DFT results

formula, space group, system, method, remark, result
a-ZnGeInSnOx (Zn:Ge:In:Sn = 50:26:13:11), -, -, r2SCAN+rVV10, a learned potential made the glass; this method failed its lab check; its conductivities tend to be low, Allen-Feldman thermal conductivity at 100 K 0.446 W m⁻¹ K⁻¹; Allen-Feldman thermal conductivity at 150 K 0.572 W m⁻¹ K⁻¹; Allen-Feldman thermal conductivity at 200 K 0.653 W m⁻¹ K⁻¹; Allen-Feldman thermal conductivity at 250 K 0.707 W m⁻¹ K⁻¹; Allen-Feldman thermal conductivity at 400 K 0.791 W m⁻¹ K⁻¹; Allen-Feldman thermal conductivity at 500 K 0.816 W m⁻¹ K⁻¹
YInI6, -, "neutral antisite Y on the In sublattice in a sheet, 32-atom cell", r2SCAN+D3(BJ), -, valence band maximum below the vacuum level 6.9 eV
BaLaGaO4, P21/m, -, DFT (r2SCAN), -, modulus of the lanthanum nuclear quadrupole coupling e²Qq/h 65.1 MHz; max. NQR freq. (La) 12.4 MHz; zz component of the Ga electric-field-gradient tensor in its principal axis system -3.48 ×10²¹ V/m²; Ga quadrupolar asymmetry parameter ηQ 0.63; modulus of the gallium nuclear quadrupole coupling e²Qq/h 14.4 MHz; max. NQR freq. (Ga) 7.65 MHz
monoclinic RbBeP, C2/m, -, hybrid DFT (HSE06), -, calculated minimum direct band gap 2.80 eV; calculated band-gap energy (incl. SOC) 2.71 eV